Sn₂IrRhCa (P4/nmm) by r²SCAN -> interband ε2 (0.5 eV) 82, interband ε2 (0.75 eV) 60, interband ε2 (1 eV) 32, interband ε2 (1.25 eV) 33, interband ε2 (1.5 eV) 25, interband ε2 (2 eV) 13
Sr2NiSi3 (Pmm2) by r²SCAN -> interband ε2 (3 eV) 11, interband ε2 (5 eV) 7.0
Ir₂La₂Te (P6₃/mmc) by r2SCAN+rVV10 -> interband ε2 (0.5 eV) 0.43, interband ε2 (0.75 eV) 5.8, interband ε2 (1 eV) 16, interband ε2 (1.25 eV) 20, interband ε2 (1.5 eV) 18, interband ε2 (2 eV) 19
Al₃Ag₄ (C2/m) by r²SCAN -> interband ε2 (0.5 eV) 80, interband ε2 (0.75 eV) 63, interband ε2 (1 eV) 67, interband ε2 (1.25 eV) 46, interband ε2 (1.5 eV) 31, interband ε2 (2 eV) 19
Ca2Cu2Sn (Immm) by r²SCAN -> interband ε2 (3 eV) 7.6, interband ε2 (5 eV) 6.0
Zr3Fe2Co (Cmmm) by r²SCAN -> interband ε2 (3 eV) 19, interband ε2 (5 eV) 12
AlMgCa (Imma) by r²SCAN -> interband ε2 (3 eV) 9.0, interband ε2 (5 eV) 3.5
Zn₃Pt₄Ta (P4/mmm) by r²SCAN -> interband ε2 (3 eV) 13, interband ε2 (5 eV) 8.1
SrPtZn6 (P4/mmm) by r²SCAN -> interband ε2 (0.5 eV) 86, interband ε2 (0.75 eV) 48, interband ε2 (1 eV) 44, interband ε2 (1.25 eV) 34, interband ε2 (1.5 eV) 27, interband ε2 (2 eV) 13
InAgCa₄ (P2₁/m) by r²SCAN -> interband ε2 (0.5 eV) 84, interband ε2 (0.75 eV) 44, interband ε2 (1 eV) 29, interband ε2 (1.25 eV) 21, interband ε2 (1.5 eV) 18, interband ε2 (2 eV) 9.9
CaBaSb₄ (Pm) by r2SCAN+rVV10 -> interband ε2 (3 eV) 15, interband ε2 (5 eV) 6.9
Rh₂GeP (P2₁/c) by r²SCAN -> interband ε2 (0.5 eV) 14, interband ε2 (0.75 eV) 17, interband ε2 (1 eV) 11, interband ε2 (1.25 eV) 12, interband ε2 (1.5 eV) 14, interband ε2 (2 eV) 23
AlAu₆AgSr₂ (C2/m) by r²SCAN -> interband ε2 (0.5 eV) 68, interband ε2 (0.75 eV) 38, interband ε2 (1 eV) 29, interband ε2 (1.25 eV) 25, interband ε2 (1.5 eV) 20, interband ε2 (2 eV) 16
In₅Rh₂Ca (Immm) by r²SCAN -> interband ε2 (3 eV) 10, interband ε2 (5 eV) 6.9
Hf4C2BiTe (P-6m2) by r²SCAN -> interband ε2 (0.5 eV) 37, interband ε2 (0.75 eV) 44, interband ε2 (1 eV) 30, interband ε2 (1.25 eV) 25, interband ε2 (1.5 eV) 22, interband ε2 (2 eV) 16
Ga₂Rh₃Ba (P6/mmm) by r²SCAN -> interband ε2 (0.5 eV) 12, interband ε2 (0.75 eV) 29, interband ε2 (1 eV) 45, interband ε2 (1.25 eV) 29, interband ε2 (1.5 eV) 16, interband ε2 (2 eV) 10
GaAuPdZr (F-43m) by r²SCAN -> interband ε2 (0.5 eV) 15, interband ε2 (0.75 eV) 25, interband ε2 (1 eV) 28, interband ε2 (1.25 eV) 23, interband ε2 (1.5 eV) 23, interband ε2 (2 eV) 16
Mg₁₃Li₃ (Amm2) by r²SCAN -> interband ε2 (3 eV) 2.6, interband ε2 (5 eV) 0.57
Mg4RuPtGe2 (P-6m2) by r²SCAN -> interband ε2 (0.5 eV) 9.0, interband ε2 (0.75 eV) 12, interband ε2 (1 eV) 26, interband ε2 (1.25 eV) 28, interband ε2 (1.5 eV) 13, interband ε2 (2 eV) 15
Ti3CoN (Cmcm) by r²SCAN -> interband ε2 (0.5 eV) 55, interband ε2 (0.75 eV) 43, interband ε2 (1 eV) 36, interband ε2 (1.25 eV) 35, interband ε2 (1.5 eV) 29, interband ε2 (2 eV) 21
Ni₅Mg₇Y (Imm2) by r²SCAN -> interband ε2 (3 eV) 13, interband ε2 (5 eV) 4.6
AlSr₂LiSi₂ (Ibam) by r²SCAN -> interband ε2 (0.5 eV) 4.6, interband ε2 (0.75 eV) 5.5, interband ε2 (1 eV) 5.1, interband ε2 (1.25 eV) 5.6, interband ε2 (1.5 eV) 7.3, interband ε2 (2 eV) 14
In₃Ti₁₀Sb₃ (P-62m) by r²SCAN -> interband ε2 (0.5 eV) 50, interband ε2 (0.75 eV) 34, interband ε2 (1 eV) 33, interband ε2 (1.25 eV) 37, interband ε2 (1.5 eV) 29, interband ε2 (2 eV) 18
ZnTi (P4/mmm) by r²SCAN -> interband ε2 (3 eV) 15, interband ε2 (5 eV) 5.3